Simulation summary

With r²SCAN+DMFT at 600 K with a fixed double counting, paramagnetic, with an assumed rate for phonons, we obtain for MnPtZn2 (space group Fm-3m) (double counting: fixed, bands: r2scan, kelvin: 600) a ρ (paramagnetic, DMFT, T = 600 K) of 180 micro-ohm cm and a Seebeck coefficient S of the paramagnetic phase at T = 600 K from DMFT of 4 μV K⁻¹.

With r²SCAN+DMFT at 600 K with a fixed double counting, paramagnetic, with an assumed rate for phonons, we obtain for CaLa3Rh4O14 (space group R-3m) (double counting: fixed, bands: r2scan, kelvin: 600) a ρ (paramagnetic, DMFT, T = 600 K) of 347 micro-ohm cm and a Seebeck coefficient S of the paramagnetic phase at T = 600 K from DMFT of 50 μV K⁻¹.